Simulation summary

Q: What does vdW-DF3-opt2 give for RbKO [#166]?
A: The cell volume (hexagonal axes) is 460.1 Å³ and the number of atoms in the cell is 18.

Task: estimate the hybrid DFT (HSE06) result for Pb3Si5 [#121].
Answer: volume of the unit cell (16 atoms) 427.0 Å³

Q: What does DFT (PBE) give for In6AlGaP8 [Amm2]?
A: The unit-cell volume is 657.1 Å³, the number of formula units Z is 2 and the volume per atom is 20.53 Å³.

Task: estimate the DFT (PBE) result for AlGa5N6 [#157].
Answer: unit cell volume (12 atoms) 138.8 Å³ and volume per atom 11.57 Å³

Task: estimate the PET-OMat-S (machine-learned potential) result for Bi2FeAlO6 [#225].
Answer: cell volume (40 atoms) 440.6 Å³

Q: What does DFT (r2SCAN) give for zinc blende indium phosphide?
A: The unit cell volume (Z = 4) is 206.1 Å³.

Q: What does r2SCAN+rVV10 give for CrIBr2 [#2]?
A: The conventional cell volume is 234.3 Å³ and the number of formula units Z is 2.

Q: What does rVV10 give for SnGeBi4Te8 [#10]?
A: The conventional cell volume is 486.5 Å³ and the number of formula units Z is 1.